Computed values

Formula	Symmetry	Theory	Remark	Result
HfRh2Si2	I4/mmm	DFT-r2SCAN	-	imaginary part of the interband dielectric function at 0.5 eV 29; imaginary part of the interband dielectric function at 0.75 eV 28; imaginary part of the interband dielectric function at 1 eV 25; imaginary part of the interband dielectric function at 1.25 eV 22; imaginary part of the interband dielectric function at 1.5 eV 22; imaginary part of the interband dielectric function at 2 eV 17
C12H16CdN2O8	C2/m	DFT-HSE06	-	calculated energy band gap 4.9 eV
Fe8O9	P-1	r²SCAN+U	-	shear modulus G 67.8 GPa; modulus of elasticity 178 GPa; Poisson's ratio 0.31; crystallographic density Dx 5.47 g/cm^3; bulk modulus 156 GPa; A^U 0.03
SrCuGaGe2	I-4m2	DFT-r2SCAN	-	imaginary part of the interband dielectric function at 3 eV 15; imaginary part of the interband dielectric function at 5 eV 7.9
Ca8Mn3N8	C2/m	DFT-r2SCAN	-	electronic DOS at the Fermi energy 0.26 per eV per atom
Fe–Nb–B metallic glass (66 at.% Fe, 20 at.% Nb and 14 at.% B)	-	DFT-r2SCAN	a learned potential made the glass	harmonic specific heat at 500 K 0.418 J/(g K); harmonic specific heat at 600 K 0.423 J/(g K)
Ho2O3	Ia-3	DFT-r2SCAN	-	1D u_rms(Ho) at 298 K 0.061 angstrom; 1D u_rms(O) at 298 K 0.073 angstrom
BaAuZn	P-6m2	DFT-r2SCAN	-	ωp 4.81 eV; rms Fermi velocity ⟨v_F²⟩^(1/2) 6.20 ×10⁵ m/s; ρλ 14.7 ×10⁻¹⁶ Ω m²; minimum plasma frequency 3.95 eV; maximum plasma energy ħω_p 5.18 eV; ρ × λ (best axis) 14.2 ×10⁻¹⁶ Ω m²